DFT results

Calculations on ordered Ta₀.₅Nb₀.₅Ga (Pm, no. 6) with r2SCAN yield a unit cell volume (4 atoms) of 65.27 Å³.
With r2SCAN, we obtain for PdPt₅Cu₂ (I4/mmm, no. 139) a unit-cell volume of 229.8 Å³, a number of atoms in the cell of 16 and a volume per atom of 14.36 Å³.
Calculations on MoTcCl₇ (C2/m, no. 12) with r2SCAN+U yield a unit cell volume (36 atoms) of 947.5 Å³.
With r2SCAN+U, we obtain for Mo₈O₂₁ (C2, no. 5) a conventional cell volume of 842.7 Å³ and a number of formula units Z of 2.
With HSE03, we obtain for Y₅AsSe₄ (Immm, no. 71) a cell volume of 476.9 Å³, a number of atoms in the cell of 20 and a volume per atom of 23.85 Å³.
With r2SCAN, we obtain for Ac₂O₂S (P3̄m1, no. 164) a cell volume of 110.7 Å³ and a number of formula units Z of 1.
With PBEsol, we obtain for CsAg₂I₂Br (Cmcm, no. 63) a unit cell volume of 896.3 Å³ and a number of atoms in the cell of 24.
Calculations on CuAu-ordered In₀.₅Ga₀.₅Sb (P4̄m2, no. 115) with LDA yield a conventional cell volume (4 atoms) of 122.8 Å³.
Calculations on Sr4CoFeN4 (Cm) with r2SCAN yield a conventional cell volume (Z = 2) of 361.4 Å³.
With r2SCAN+rVV10, we obtain for Sc₅Si₂Te (I4/mcm, no. 140) a volume of the unit cell (32 atoms) of 655.0 Å³.
Calculations on NiRhCm₂O₆ (P2₁/c, no. 14) with r2SCAN+U yield a unit cell volume (20 atoms) of 236.4 Å³ and a volume per atom of 11.82 Å³.
Calculations on BaSr₂Ti₃O₉ (P4/mmm, no. 123) with PBEsol yield a cell volume V (15 atoms) of 180.9 Å³.
With r2SCAN, we obtain for PdNi3 (R-3m) a unit cell volume (hexagonal axes, Z = 3) of 142.1 Å³.
Calculations on BaMgIrGa₂ (P4/mmm, no. 123) with r2SCAN yield a unit cell volume of 118.4 Å³ and a number of formula units Z of 1.
With optB86b-vdW, we obtain for Ag a unit cell volume of 68.46 Å³ and a number of atoms in the cell of 4.
With r2SCAN+rVV10, we obtain for Ag2GeSeS2 (Imm2) a cell volume V (Z = 2) of 277.4 Å³.
Calculations on KNbF₆ (Fm3̄m, no. 225) with PBE yield a unit cell volume (Z = 4) of 787.5 Å³ and a volume per atom of 24.61 Å³.
Calculations on AgHg₂GaSe₂S₂ (Fmm2, no. 42) with BLYP yield a cell volume V (32 atoms) of 905.2 Å³.
Calculations on KH₃Se₂O₆ (Pbcn, no. 60) with r2SCAN yield a volume of the conventional unit cell of 636.0 Å³ and a number of atoms in the cell of 48.
With PET-MAD-S 1.6 (machine-learned potential), we obtain for BaPdInGa (R3m, no. 160) a unit cell volume (hexagonal axes) of 322.4 Å³, a number of formula units Z of 3 and a volume per atom of 26.86 Å³.
Calculations on SnTe₂ (P3̄m1, no. 164) with vdW-DF3-opt2 yield a cell volume of 93.36 Å³ and a number of formula units Z of 1.
Calculations on CaMg₂Ga₂P₄ (R3̄m, no. 166) with r2SCAN yield a conventional cell volume (hexagonal axes) of 578.9 Å³, a number of atoms in the cell of 27 and a volume per atom of 21.44 Å³.
With MACE-MPA-0 (machine-learned potential), we obtain for CsCl-type TlBr (Pm3̄m, no. 221) a cell volume of 68.16 Å³, a number of atoms in the cell of 2 and a volume per atom of 34.08 Å³.
With PET-MAD-S 1.6 (machine-learned potential), we obtain for InCuH₂O₂ (P4̄m2, no. 115) a cell volume of 65.98 Å³ and a number of formula units Z of 1.